Calculated properties

When SnCl2 (space group C2/m) is calculated with GW (G0W0@r²SCAN), the theoretical direct band gap is 3.734 eV. Experiment gives SnCl2 (Pnma) a band gap of 3.9 eV.
We ran r²SCAN+rVV10 on the Sb$_{4}$Te$_{3}$ (0001) surface (space group R$\bar{3}$m) (outermost layer Te, subsurface Sb and, on the other side, outermost layer Sb, subsurface Sb) and found that its averaged surface energy E$_{surf}$ is 0.20 J/m^2 and its mean tensile surface stress τ (in-plane average) is 0.7 N/m.
We ran r²SCAN+rVV10 on the cubic rubidium hexachloroplatinate (111)/cubic thallium hexachloroplatinate (111) interface and found that its W$_{sep}$ is 0.379 J/m^2, its shortest interatomic distance across the interface is 3.47 angstrom and its dipole potential step across the interface is -0.506 eV.
We ran r²SCAN with HSE06 band edges on S on Si's site in La3AgSiS7 (space group P63) and found that its zero-phonon line energy E$_{ZPL}$ for capture of a hole by the defect with charge -1 is 1.67 eV, its E$_{rel}$ (h⁺ capture at q = -1) is 0.81 eV, its mean phonon energy ħω for hole capture at q = -1 is 13 meV, its lower-bound estimate of the Huang–Rhys parameter S for hole trapping in charge state -1 is 60.9, its classical energy barrier for hole capture by multiphonon emission at charge -1 is 0.22 eV and its free-to-bound emission peak (radiative hole capture, initial q = -1) is 0.85 eV.
When C$_{14}$H$_{10}$N$_{6}$ (space group P$\bar{1}$) is calculated with r²SCAN+rVV10, the hole effective mass along the a axis is 1.5 m₀.
When TmRuGe (space group Pnma) is calculated with r2SCAN, the maximum phonon energy is 29 meV.
When LiScNiSi (space group F$\bar{4}$3m) ((001) in-plane biaxial strain of +2.4%, no out-of-plane cell relaxation) is calculated with r2SCAN, the softest optical mode frequency at q = 0 (negative if unstable) is 186.1 cm^-1.
When non-crystalline Zr$_{28.2}$Sc$_{6.2}$O$_{65.6}$ is calculated with r²SCAN+rVV10 (remark: a learned potential made the glass), the ρ is 5.27 g/cm^3.
We ran HSE06 on LaZrOSe2 (space group C2/m) and found that its theoretical smallest direct gap is 0.65 eV.
When Ni$_{2}$Al$_{5}$ (space group P6$_{3}$/mmc) is calculated with r2SCAN, the unscreened free-carrier plasma energy ħω_p is 3.88 eV, the minimum Drude plasma frequency over polarization directions is 3.61 eV, the lowest plasmon energy ħω_pl is 17.41 eV, the solar energy absorption of an opaque layer is 37 %, the VLT (10 nm film) is 13 % and the bandwidth of hyperbolic dispersion is 0.00 eV.
When LaAgPb (space group P63mc) is calculated with LDA (remark: doubtful: it includes the strain energy of another functional's geometry), the heat of formation is -0.51 eV per atom.
We ran r²SCAN + spin-orbit coupling on holes in Ag2MgScF7 (space group Imm2) (remark: The holes are so heavy that they may hop rather than move in bands, which the calculation assumes) and found that its thermopower at 300 K for a doping level of 1e+18 cm⁻³ is 790 uV/K, its thermopower at 300 K for a doping level of 1e+19 cm⁻³ is 592 uV/K, its thermopower at 300 K for a doping level of 1e+20 cm⁻³ is 393 uV/K and its thermopower at 300 K for a doping level of 1e+21 cm⁻³ is 194 uV/K.